Computed values

Crystal  Symmetry  System  Method  Remark  Result  lab value
IrPdF6  R-3, #148  -  DFT (r2SCAN)  -  energy above hull 0.0 meV/atom; cohesive energy 3.65 eV/atom; density 6.50 g/cm³; formation energy with spin-orbit coupling -1.614 eV/atom  -
TaTi4N4  I4/m, #87  -  DFT (r2SCAN)  -  states at Fermi level with spin-orbit coupling 0.39 per eV per atom; cohesive energy with spin-orbit coupling 6.72 eV/atom  -
Ir5Rh4  I4/mmm, #139  -  DFT (r2SCAN)  -  nearest neighbours (Ir–Ir) 2.68 Å; nearest neighbours (Rh–Rh) 2.69 Å; nearest neighbours (Rh–Ir) 2.70 Å  -
AuAg2Pd  I4/mmm, #139  -  DFT (r2SCAN)  -  reflectance (450 nm) 49 %; reflectance (550 nm) 54 %; reflectance (633 nm) 61 %; reflectance (650 nm) 63 %  -
Ca2NaSbBr8  P2/m, #10  -  hybrid DFT (HSE06)  -  calculated band gap 3.2 eV  -
As2O5  P212121  -  DFT (r2SCAN)  -  shear modulus 46.2 GPa; Young's modulus 120 GPa; Poisson ratio 0.29; density 4.46 g/cm³; hydrostatic bulk modulus 88.6 GPa; universal anisotropy index 3.8  bulk modulus = 78.1 GPa; As2O5 (phase not stated): density = 4.32 g/cm³ (amorphous powder)
Cu3AgO2  R-3m, #166  Zn atom occupying a Cu lattice site (ZnCu)  r2SCAN with HSE06 band edges  further charges may be stable  transition level above valence band (+1/0) 1.34 eV; transition level below conduction band (+1/0) 0.61 eV  -
α-CaSiN2  -  -  DFT (r2SCAN)  without LO-TO splitting  highest zone-center phonon 1025 cm⁻¹  -
PdCuO2  Pmmm, #47  -  r2SCAN+U  -  volume 12 Å³ per atom  -
Mn2MgS4  P2/m, #10  -  DFT (r2SCAN)  -  vibrational free energy (50 K) 40 meV/atom; vibrational free energy (100 K) 38 meV/atom; vibrational free energy (200 K) 23 meV/atom; vibrational free energy (600 K) -119 meV/atom; vibrational free energy (1000 K) -332 meV/atom  -
IrAgCs2Cl6  Fm-3m, #225  -  hybrid DFT (HSE06)  -  calculated smallest direct gap 2.189 eV; hole mass (harmonic mean over directions) 2.759 m_e  -
MnCaO2Br  C2/m, #12  -  r2SCAN+U shifted to the HSE06 gap  -  onset of direct absorption at 1 per μm 2.97 eV; calculated onset above band gap 0.15 eV; onset of direct absorption at 10 per μm 3.53 eV; direct absorption at 589 nm 0.00 per μm; efficiency of an ideal solar cell 0.5 μm thick by direct absorption 4.5 %  -
Cr5VTa2Ti  P-3m1, #164  -  DFT (r2SCAN)  -  shear modulus 93 GPa; Young's modulus 246 GPa  -
TbLaNBr3  C2/m, #12  -  r2SCAN+rVV10 shifted to the HSE06 gap  4f levels left out  onset of direct absorption at 1 per μm 3.49 eV; calculated onset above band gap 0.71 eV; onset of direct absorption at 10 per μm 4.08 eV; direct absorption at 589 nm 0.00 per μm; efficiency of an ideal solar cell 0.5 μm thick by direct absorption 1.0 %  -
brucite MgO2H2  -  -  PET-MAD (a learned potential that was trained on r2SCAN), at its own relaxed structure and not DFT's  -  formation energy -1.9 eV per atom  formation enthalpy = -924.5 kJ/mol (brucite, 298 K, calorimetry)
Ir3PtPb4O14  R-3m, #166  -  the RPA on formation and cohesion (on r2SCAN's orbitals)  -  formation energy by the RPA -0.96 eV per atom; cohesive energy by the RPA 4.31 eV per atom  -
alpha-O2AuF6  -  -  r2SCAN+rVV10  -  magnetisation 0.10 T  -
La11Cu4Zn9  Cmmm  -  DFT (r2SCAN)  -  states at the Fermi level per eV per atom of its element (La 5d) 1.19; states at the Fermi level per eV per atom of its element (La 4f) 0.14; states at the Fermi level per eV per atom of its element (Cu 3d) 0.080; states at the Fermi level per eV per atom of its element (Zn 3d) 0.014  -
Rb4HI3  Pm-3m  -  PET-OMAD-S (machine-learned potential)  -  shear modulus (Hill average) 6.06 GPa; Young's modulus (Hill average) 15.62 GPa; highest zone-centre vibration of the computed cell 239.9 cm⁻¹; Poisson's ratio (Hill average) 0.289; longitudinal speed of sound in a polycrystal 2.490 km/s; transverse speed of sound in a polycrystal 1.356 km/s  -
ordered WS0.5Se1.5  Pmm2, #25  As atom occupying a Se lattice site (AsSe) (site 1 of 3), substituted fraction x = 1/12  SevenNet-l3i5+D3(BJ) (machine-learned potential)  -  substitution energy 0.9 eV  -
Sn4SbTe3(105)  I4/mmm, #139  -  r2SCAN+rVV10  -  surface energy 0.4 J/m²  -
Ba2MgGa2P4  C2/m  Li on Mg's site, in the growth that favours it most  r2SCAN with HSE06 band edges  -  formation energy with Fermi level in mid gap 0.14 eV  -
Al2AgTa  P4/mmm, #123  -  DFT (r2SCAN)  -  states at the Fermi level 0.24 per eV per atom  -
amorphous Al68Hf27La5 oxide  -  -  r2SCAN+rVV10  a learned potential made the glass; this method failed its lab check; its conductivities tend to be low  Allen-Feldman thermal conductivity (600 K) 1.25 W/(m K)  -
KTiTaO5  Pnma  -  DFT (r2SCAN)  -  nearest neighbours (Ti–O) 1.78 Å; nearest neighbours (Ta–O) 1.79 Å; nearest neighbours (K–O) 2.79 Å  -
Ti2CuB2  Cmmm  -  DFT (r2SCAN)  -  permittivity at 633 nm (ε1) 5.5; permittivity at 633 nm (ε2) 18  -
AlNi2La  Pmmn, #59  -  DFT (r2SCAN)  -  states at the Fermi level per eV per atom of its element (La 5d) 0.58; states at the Fermi level per eV per atom of its element (La 4f) 0.075; states at the Fermi level per eV per atom of its element (Ni 3d) 0.30; states at the Fermi level per eV per atom of its element (Al 3p) 0.38  -
BeHo5S4  I4/m, #87  -  DFT (r2SCAN)  -  volume 21 Å³ per atom  -
CuAlTe2 (103) [I-42d]/AgGaSe2 (103) [I-42d] interface  -  -  r2SCAN+rVV10 with dielectric-dependent hybrid r2SCAN band edges  not checked against measurements  valence offset (film less substrate) 0.69 eV; conduction offset (film less substrate) 1.32 eV  -
PbFCl-type CaHCl  P4/nmm  -  GW (G0W0@r2SCAN)  -  calculated band gap 6.5 eV  -
ZnSrAsF  P4/nmm, #129  As antisite on the F site (AsF)  r2SCAN with HSE06 band edges  -  zero phonon line (electron capture at charge +1) 0.93 eV; relaxation energy (electron capture at charge +1) 0.38 eV; mean phonon energy (electron capture at charge +1) 20 meV; lower bound on the Huang Rhys factor (electron capture at charge +1) 19.3; classical barrier to nonradiative capture (electron capture at charge +1) 0.19 eV; emission peak if radiative (electron capture at charge +1) 0.54 eV  -
BiBaLi(11-20)  P6_3/mmc, #194  12.4 Å thin film  mBEEF  -  surface electron affinity 2.8 eV  -